crystal, symmetry, functional, result, expt.
AmAtF, P4/nmm, r²SCAN+rVV10, energy above hull 0.0 meV/atom; density 9.53 g/cm³; formation energy with spin-orbit coupling -2.506 eV/atom, -
AuCl2, P-1, r²SCAN+rVV10, energy above hull 0.0 meV/atom; cohesive energy 2.57 eV/atom; density 6.00 g/cm³; formation energy with spin-orbit coupling -0.421 eV/atom, AuCl2 (phase not stated): density 5.1 g/cm³ (288 to 298 K)
K3Zn2MnF9, P4/mmm, r²SCAN+U, energy above hull 3 meV/atom; density 3.81 g/cm³, -
TlInZrSe3, P21/m, r²SCAN+rVV10, energy above hull 17 meV/atom; cohesive energy 4.19 eV/atom; density 6.54 g/cm³; formation energy with spin-orbit coupling -0.988 eV/atom, -